{"compound": "MgCdRh8Zn4Sn2", "space_group": "I4/mmm, no. 139", "system": "in the MgCdRh8Zn4Ge2 lattice", "method": "PBEsol", "N(E) within ~0.4 eV of EF [states/eV per atom]": 0.330, "arithmetic mean of the Voigt and Reuss shear moduli [GPa]": 93.19, "Hill Young's modulus EH [GPa]": 246.8, "elastic stiffness constant C11 [GPa]": 324.1, "elastic stiffness constant C12 [GPa]": 194.6, "elastic stiffness constant C13 [GPa]": 193.5}
{"compound": "Sr3Ag2Zn2P4", "space_group": "P-3m1, no. 164", "method": "rMS-RPBEl", "N(E) within ~0.4 eV of EF [states/eV per atom]": 0.095}
{"compound": "RuCoNi2Si8", "space_group": "I4/mmm, no. 139", "system": "neutral Vac_Si center (site 1 of 2), simulation box of 24 atoms", "method": "r2SCAN", "N(E) within ~0.4 eV of EF [states/eV per atom]": 0.320}
{"compound": "Ta2Se8ICl", "space_group": "P1, no. 1", "method": "r2SCAN+D3(BJ)", "N(E) within ~0.4 eV of EF [states/eV per atom]": 0.379}